Within r2SCAN, PbSnSTe (P2/m, no. 10) is found to have a unit-cell volume of 235.2 Å³ and a number of formula units Z of 2.
MgLa2Y (I-4m2, no. 119) was studied in SevenNet-l3i5 (machine-learned potential), where its cell volume V (Z = 2) equals 259.4 Å³ and its volume per atom equals 32.43 Å³.
zinc oxide (P4_2/mnm, no. 136) was studied in PBEsol+D3, where its volume of the unit cell equals 97.05 Å³, its number of formula units Z equals 4 and its volume per atom equals 12.13 Å³.
rock salt gadolinium arsenide was studied in r2SCAN, where its unit cell volume equals 205.2 Å³ and its number of formula units Z equals 4.
Mg2Pd9Cu (P4/mmm, no. 123) was studied in r2SCAN, where its volume of the conventional unit cell equals 177.8 Å³ and its number of formula units Z equals 1.
Within r2SCAN, LaRhSe3 (Pnma, no. 62) is found to have a unit cell volume (Z = 4) of 446.0 Å³.
Gd2Re2I (P63/mmc) was studied in r²SCAN+rVV10, where its volume of the conventional unit cell (10 atoms) equals 262.4 Å³ and its volume per atom equals 26.24 Å³.
Within r2SCAN, Hf3Ru2Pt7 (P4/mmm, no. 123) is found to have a conventional cell volume (Z = 1) of 189.6 Å³.
Within PBEsol, PdAl (P2_13, no. 198) is found to have a conventional cell volume (8 atoms) of 114.2 Å³ and a volume per atom of 14.27 Å³.
Within r²SCAN+U, Cs2FeO3 (C2/c, no. 15) is found to have a unit cell volume (24 atoms) of 465.6 Å³.
scandium fluoride (Pm-3m, no. 221) was studied in r²SCANh, where its unit cell volume (Z = 1) equals 65.16 Å³.
Y2PtP2S (P4/nmm) was studied in r²SCAN+rVV10, where its volume of the conventional unit cell (Z = 2) equals 236.9 Å³.
Ta3Ru4Zn (R-3m, no. 166) was studied in r2SCAN, where its unit cell volume (hexagonal axes, 24 atoms) equals 361.9 Å³ and its volume per atom equals 15.08 Å³.
Within PBEsol, LiZn2InO4 (I-42m, no. 121) is found to have a unit-cell volume of 195.7 Å³ and a number of formula units Z of 2.
beta-LiErO2 was studied in r2SCAN, where its volume of the unit cell equals 199.4 Å³ and its number of atoms in the cell equals 16.
ZnSiAsP (I2_12_12_1, no. 24) was studied in r2SCAN, where its unit-cell volume (16 atoms) equals 322.1 Å³.
MoN2Br2 (C2/m) was studied in r2SCAN, where its cell volume V (Z = 4) equals 456.6 Å³.
TlYTe2 (I4/mcm, no. 140) was studied in PBEsol, where its unit-cell volume equals 517.4 Å³ and its number of atoms in the cell equals 16.
Within r2SCAN, YRh3B2 (P6/mmm, no. 191) is found to have a cell volume (6 atoms) of 78.54 Å³ and a volume per atom of 13.09 Å³.
Y2Cu2Sn (P4/mbm) was studied in MS2, where its unit cell volume (Z = 2) equals 208.3 Å³.
Within PET-MAD-S 1.6 (machine-learned potential), ordered In0.5Ga0.5As0.5Sb0.5 (R3m, no. 160) is found to have a unit cell volume (hexagonal axes, 12 atoms) of 343.7 Å³ and a volume per atom of 28.64 Å³.
Within HSE06, inverse trirutile V2WO6 is found to have a unit-cell volume (18 atoms) of 190.3 Å³.
Within r2SCAN, Be3Zn3S4Te2 (P3m1) is found to have a cell volume (12 atoms) of 236.5 Å³ and a volume per atom of 19.71 Å³.
Within r²SCAN+U, NaFe5WO11 (P63mc) is found to have a unit cell volume of 405.7 Å³ and a number of atoms in the cell of 36.